Calculated properties

PET-OMAD-S (machine-learned potential) gives SnZnN2 in P-6m2 a unit cell volume (4 atoms) of 51.18 Å³ and a volume per atom of 12.80 Å³.

GGA-PBEsol gives Rb2LiAlF6 in Fm-3m a unit cell volume of 523.6 Å³, a number of atoms in the cell of 40 and a volume per atom of 13.09 Å³.

EAM (force field) gives Au3FeZr2 in R-3m a unit cell volume (hexagonal axes) of 325.8 Å³ and a number of atoms in the cell of 18.

PET-MAD-S 1.6 (machine-learned potential) predicts that CrTiBi2O8 in I-4 has a unit cell volume of 306.6 Å³ and a number of atoms in the cell of 24.

DFT-LDA gives MgZn5STe3Se2 in Pm a unit cell volume (Z = 1) of 293.0 Å³.

HSE gives GaZnTi in P6_3/mmc a unit cell volume of 91.14 Å³ and a number of atoms in the cell of 6.

r2SCAN+U predicts that Y2NiF8 in C2/m has a unit cell volume of 285.8 Å³ and a number of atoms in the cell of 22.

PBEsol+D3(BJ) gives rhombohedral LaAlO3 in R-3c a unit cell volume (hexagonal axes) of 318.1 Å³ and a number of atoms in the cell of 30.

r2SCAN+rVV10 predicts that Ruddlesden-Popper Zn2K3F7 has a unit cell volume (24 atoms) of 340.1 Å³ and a volume per atom of 14.17 Å³.

r²SCAN gives NbGe5 in P-1 a unit cell volume of 1470 Å³ and a number of atoms in the cell of 72.

r²SCAN predicts that Sn3Rh2Ti3 in P-62m has a unit cell volume (8 atoms) of 142.6 Å³ and a volume per atom of 17.82 Å³.

r²SCAN gives AgMnSe2 in P3m1 a unit cell volume of 86.96 Å³ and a number of formula units Z of 1.

HSE gives BeNaP in P4/nmm a unit cell volume (Z = 2) of 93.88 Å³ and a volume per atom of 15.65 Å³.

r²SCAN gives Hg2Ni3S2 in I2_13 a unit cell volume of 464.5 Å³ and a number of formula units Z of 4.

HSE predicts that Pt5TiP in P4/mmm has a unit cell volume (7 atoms) of 105.2 Å³.

revTPSS predicts that Fe2Ta in P6_3/mmc has a unit cell volume of 150.6 Å³ and a number of atoms in the cell of 12.

GGA-PBE gives AgPtMo2 in Pmm2 a unit cell volume of 63.26 Å³, a number of formula units Z of 1 and a volume per atom of 15.82 Å³.

r²SCAN predicts that HgW5Ta2Ti in Cmcm has a unit cell volume of 616.7 Å³, a number of formula units Z of 4 and a volume per atom of 17.13 Å³.

r²SCAN gives HgCd2Sn3Te6 in P3m1 a unit cell volume (12 atoms) of 482.3 Å³.

MS-PBEl predicts that TiB in P2_1/m has a unit cell volume of 42.65 Å³ and a number of formula units Z of 2.

HSE gives WNiS4 in P2/c a unit cell volume (Z = 2) of 193.8 Å³ and a volume per atom of 16.15 Å³.

r2SCAN+rVV10 gives Ba2ScAuSi2 in P-4m2 a unit cell volume of 160.8 Å³ and a number of formula units Z of 1.

MACE-MPA-0 (machine-learned potential) gives SrBiNO2 in I4/mcm a unit cell volume (Z = 4) of 309.3 Å³ and a volume per atom of 15.46 Å³.

MACE-MPA-0 (machine-learned potential) gives CuY4SeS2 in P2/m a unit cell volume of 180.8 Å³, a number of atoms in the cell of 8 and a volume per atom of 22.60 Å³.